At the DFT-PBEsol level, Zr₃CN₂ in No. 164 shows a unit-cell volume of 72.78 Å³ and a number of formula units Z of 1.

At the DFT-PBEsol level, B2PSb in P-4m2 shows a unit-cell volume (4 atoms) of 57.60 Å³ and a volume per atom of 14.40 Å³.

At the DFT-r2SCAN level, YAu₉Zn₃ in No. 12 shows a unit-cell volume of 461.5 Å³, a number of formula units Z of 2 and a volume per atom of 17.75 Å³.

According to DFT (LDA), BaSb2O6 in C2/m has a unit-cell volume of 282.7 Å³, a number of atoms in the cell of 18 and a volume per atom of 15.71 Å³.

According to DFT (LDA), MoGeSi in Pnma has a unit-cell volume of 165.6 Å³ and a number of atoms in the cell of 12.

According to DFT-r2SCAN, NbRh in No. 10 has a unit-cell volume of 94.02 Å³, a number of formula units Z of 3 and a volume per atom of 15.67 Å³.

At the DFT-HSE06 level, HgZn₂S₂Se in No. 44 shows a unit-cell volume of 273.2 Å³, a number of atoms in the cell of 12 and a volume per atom of 22.76 Å³.

At the DFT-r2SCAN level, GaHfF₇ in No. 14 shows a unit-cell volume of 435.6 Å³ and a number of atoms in the cell of 36.